Simulation summary

cesium manganese bromide CsMn2Br6 (C2/m, no. 12)
functional: r2SCAN+U+rVV10
volume of the unit cell (Z = 2): 642.6 Å³

vacancy-ordered double perovskite Rb2TeCl6
functional: GGA-PBE
unit cell volume (Z = 4): 1172 Å³
volume per atom: 32.56 Å³

ZnGeSe2 (P3m1, no. 156)
functional: DFT-LDA
unit-cell volume (4 atoms): 87.62 Å³
volume per atom: 21.91 Å³

In3Ga3Al2P8 (C2)
functional: GFN1-xTB (tight binding)
cell volume V (32 atoms): 745.2 Å³

Ti-In-Al compound Ti2InAl (P4/mmm, no. 123)
functional: HSE06 hybrid DFT
unit cell volume: 69.64 Å³
number of formula units Z: 1
volume per atom: 17.41 Å³

cobalt bismuth oxide CoBi2O6 (P-31m, no. 162)
functional: GGA-PBEsol
unit cell volume: 110.9 Å³
number of formula units Z: 1
volume per atom: 12.32 Å³

B-V2O5 (C2/c)
functional: r2SCAN meta-GGA
unit cell volume (28 atoms): 285.6 Å³

zinc blende GeC (F-43m, no. 216)
functional: GFN1-xTB (tight binding)
cell volume: 99.36 Å³
number of formula units Z: 4

Sc-Rh-Ir compound ScRh4Ir (Cmmm, no. 65)
functional: r2SCAN meta-GGA
cell volume V: 348.2 Å³
number of atoms in the cell: 24

NaLi7 (Im-3m)
functional: PET-OMat-S (machine-learned potential)
cell volume V: 353.7 Å³
number of formula units Z: 2
volume per atom: 22.10 Å³

Li-Nb-Co-Al compound LiNbCoAl (P4/nmm, no. 129)
functional: PET-OMat-S (machine-learned potential)
unit-cell volume (Z = 2): 111.2 Å³

Mg-Nb-Ir compound Mg3NbIr4 (I4_1/amd, no. 141)
functional: PET-OMat-S (machine-learned potential)
cell volume V: 493.2 Å³
number of atoms in the cell: 32